DFT results

cubic perovskite BaIrO3 / revPBE+D3 / spin moment of Ir 0.00 μB
Cr7W (R-3m) / DFT-r2SCAN / electrons per atom (filled shells, W 5d) 5.0 / band centre from the Fermi level (filled shells, W 5d) -2.89 eV / electrons per atom (filled shells, Cr 3d) 5.0 / band centre from the Fermi level (filled shells, Cr 3d) -2.51 eV
C18H34B2FeN2 (P-1), recoil-free γ-ray resonance absorption by iron-57 / r2SCAN+rVV10 / isomer shift against α-iron (Fe) 0.40 mm/s / quadrupole splitting (Fe) 1.94 mm/s / field gradient Vzz (Fe) 11.7 ×10²¹ V/m² / field gradient's asymmetry (Fe) 0.05
Fe4PtTi (F-43m) / DFT-r2SCAN / colour CIELAB (L*) 82 / colour CIELAB (a*) -1 / colour CIELAB (b*) 7 / colour CIELAB (C*) 7
LiO6Pb2Ti (I4/m) / DFT-r2SCAN / lattice constant a 5.640 Å / lattice constant c 7.442 Å / density 7.928 g/cm³ / mean distance to the nearest neighbour 2.004 Å
Sr/α-Ga2O3 (0001) / r2SCAN with HSE06 band edges (remark: this method failed its lab check) / electron barrier -0.17 eV / hole barrier 4.80 eV
BiGaPt2Ti2 (I-42d) / DFT-r2SCAN / quadrupole coupling size (Ga) 4.36 MHz / highest NQR line (Ga) 2.18 MHz / field gradient Vzz (Bi) 3.52 ×10²¹ V/m² / field gradient's asymmetry (Bi) 0.00 / quadrupole coupling size (Bi) 36.0 MHz / highest NQR line (Bi) 5.99 MHz
alumotantite (AlO4Ta), O-site vacancy, 8d: 0.23, 0.19, 0.08 / r2SCAN with HSE06 band edges (remark: further charges may be stable) / emission width at 300 K (hole capture at charge +1) 0.70 eV